DFT results

With PBE+D3(BJ), we obtain for a 2D form of Bi₂InSbTe₃Se₃ (Cm, #8) (1 layer) a cleavage energy E_cl of 0.42 J/m^2. Calculations on a 2D form of In₄S₃Te₃ (Cm, #8) (2 layers) with PET-OMat-S+D3(BJ) (machine-learned potential) yield a cleavage energy E_cl of 0.37 J/m^2. With DFT (r2SCAN), we obtain for SrPtSi₃ (I4mm, #107) a density of 6.59 g cm⁻³, an energy relative to competing phases of -28 meV per atom and an electronic DOS g(E_F) of 0.29 per eV per atom. Calculations on LaSI (lanthanum sulfoiodide) (Pmmn, #59) with hybrid DFT (HSE06) yield a calculated smallest direct gap of 3.81 eV. With r2SCAN+rVV10, we obtain for NbS₂Cl₂ (P-1, #2) a density of 3.44 g cm⁻³, an energy relative to competing phases of -50 meV per atom and a cohesive energy of the solid of 4.39 eV/atom. Experiment gives NbS2Cl2 (monoclinic, C2/m) a density of 3.45 g/cm³ (X-ray density). With hybrid DFT (HSE06), we obtain for Ag₂TeBr₆ (R-3, #148) a calculated band gap of 2.92 eV. With r2SCAN+rVV10, we obtain for a 2D form of rhombohedral graphite (carbon) (R-3m, #166) (1 layer) a cleavage energy E_cl of 0.36 J/m^2. With PBEsol with the coupling to phonons, we obtain for Na₂PdAg₃ (R-3m, #166) an electronic specific heat coefficient γ of 4.21 mJ/(mol K²). Calculations on HfWSi (P3m1, #156) with DFT (PBEsol) yield an elastic constant C13 of 147.6 GPa, an elastic constant C33 of 257.6 GPa, an elastic constant C44 of 87.89 GPa, a Drude plasma energy ħω_p averaged over directions of 3.524 eV, a Drude ħω_p (ab-plane component) of 3.780 eV and a free-carrier plasma energy in the c direction of 2.947 eV. Calculations on a sheet of GeP with DFT (PBEsol) yield a calculated minimum direct energy gap of 1.771 eV. With DFT (r2SCAN), we obtain for ScPtAs (Pnma, #62) a formation energy of -1.19 eV/atom. Calculations on SrYPt₄Si₄ (P4mm, #99) with DFT (r2SCAN) yield a density of 10.01 g cm⁻³, a cohesive energy of the solid of 5.80 eV/atom and an electronic DOS g(E_F) of 0.41 per eV per atom. Calculations on Rb₅Pb₆O₉ (C2/m, #12) with DFT (r2SCAN) yield a density of 5.81 g cm⁻³, an energy relative to competing phases of 94 meV per atom, a cohesive energy of the solid of 3.58 eV/atom and an electronic DOS g(E_F) of 0.28 per eV per atom. Calculations on Cs2Hg6S7 (P42nm) with r2SCAN+rVV10 yield a calculated band gap of 0.62 eV. Experiment gives it a band gap of 1.61 eV. With SevenNet-l3i5 (machine-learned potential), we obtain for Ru₄Co₃ (R-3m, #166) a formation energy of 0.11 eV/atom. Calculations on MgCr₂O₇ (magnesium bichromate) (R-3, #148) with the Bethe-Salpeter equation (on r2SCAN's bands) yield a lowest singlet exciton binding energy from the Bethe–Salpeter equation of 2.459 eV, an energy offset ΔE of the lowest optically bright exciton from the lowest singlet state of 464 meV, an energy difference ΔE between the first non-dark singlet state and the lowest singlet state of 0.000 meV, a total oscillator strength density of the lowest-lying bright exciton of 0.19 per nm³, an oscillator strength of the first bright exciton along its strongest polarization direction of 0.3 per nm³ and an exciton singlet–triplet splitting of 464.2 meV.